YRh₃Al [Pm-3m, no. 221] by PET-OMAD-S (machine-learned potential) => unit cell volume (Z = 1) 88.24 Å³
LiZnAs [P6₃mc, no. 186] by r2SCAN+rVV10 => unit cell volume 98.28 Å³, number of formula units Z 2, volume per atom 16.38 Å³
In₂SSe₂ [Cm, no. 8] by PBEsol => unit cell volume 276.6 Å³, number of atoms in the cell 10, volume per atom 27.66 Å³
Li4BaMg2 [Cmmm] by r2SCAN+rVV10 => unit cell volume 401.4 Å³, number of formula units Z 2
Pb₂HgNpO₆ [R3, no. 146] by r2SCAN => unit cell volume (hexagonal axes, Z = 3) 472.5 Å³
Si by PBEsol => unit cell volume (8 atoms) 161.0 Å³, volume per atom 20.13 Å³
Ir₂ZnAl [Fm-3m, no. 225] by r2SCAN => unit cell volume (16 atoms) 215.9 Å³
purple plague (AuAl2) [Fm-3m] by EAM (force field) => unit cell volume 238.5 Å³, number of formula units Z 4
Sc₂SbBi [P6₃/mmc, no. 194] by r2SCAN+SOC => unit cell volume (8 atoms) 211.6 Å³, volume per atom 26.45 Å³
CrFe₅Tl₂ [I4/mmm, no. 139] by PBEsol => unit cell volume (Z = 2) 220.8 Å³
PbBi₂HgTe₄ [R-3m, no. 166] by r2SCAN+rVV10 => unit cell volume (hexagonal axes) 839.8 Å³, number of formula units Z 3
Cu3VS3 [P63/mmc] by r2SCAN+rVV10 => unit cell volume 232.7 Å³, number of formula units Z 2
Ti₂IrNi₃ [R-3m, no. 166] by PBEsol => unit cell volume (hexagonal axes, Z = 3) 232.2 Å³
Nb₂O₅ [P2₁/m, no. 11] by rev-vdW-DF2 => unit cell volume (Z = 2) 177.9 Å³
Cd₆S₅Se [C2/m, no. 12] by CHGNet 0.3.0 (machine-learned potential) => unit cell volume (Z = 2) 512.0 Å³
B1 PbTe by r2SCAN => unit cell volume (8 atoms) 279.0 Å³
CoSbSe [Pmn2₁, no. 31] by r2SCAN+D3 => unit cell volume 109.4 Å³, number of atoms in the cell 6
TlMgGaI₂Br₄ [C2, no. 5] by PET-OMAD-S+D3(BJ) (machine-learned potential) => unit cell volume 563.4 Å³, number of atoms in the cell 18, volume per atom 31.30 Å³
Th2C2Sb [C2/c] by r2SCAN => unit cell volume 445.8 Å³, number of formula units Z 4
Cs2PbCdBr6 [P4/mmm] by r2SCAN => unit cell volume 380.9 Å³, number of formula units Z 1
CaSc₂O₄ [Fd-3m, no. 227] by PBE => unit cell volume (56 atoms) 758.8 Å³
ErCoSi [Pnma, no. 62] by PBE => unit cell volume 195.5 Å³, number of atoms in the cell 12
TiNiP₈ [P-31c, no. 163] by PBEsol => unit cell volume (Z = 2) 292.6 Å³
Na₂TiCrS₄ [P2/m, no. 10] by HSE06 => unit cell volume (Z = 1) 147.5 Å³
KAs4O6(N3) [P6/mmm] by r2SCAN+rVV10 => unit cell volume 218.8 Å³, number of formula units Z 1
Cu2VS4 [P-42m] by rVV10 => unit cell volume 147.3 Å³, number of formula units Z 1
CaLa₃Si₈ [P6/mmm, no. 191] by PBEsol => unit cell volume (Z = 1) 248.4 Å³, volume per atom 20.70 Å³
Cu₂GaBS₄ [I-4, no. 82] by HSE06 => unit cell volume (Z = 2) 263.8 Å³
AgGa [P-6m2, no. 187] by r2SCAN => unit cell volume (2 atoms) 33.92 Å³
ZrMo₂Se₆ [P-31c, no. 163] by rev-vdW-DF2 => unit cell volume 385.3 Å³, number of formula units Z 2
Mg₄Sc₂N [I4/mmm, no. 139] by TM => unit cell volume (Z = 2) 287.5 Å³, volume per atom 20.54 Å³
2H-ScCuO2 [P63/mmc] by PBEsol => unit cell volume 100.9 Å³, number of formula units Z 2, volume per atom 12.61 Å³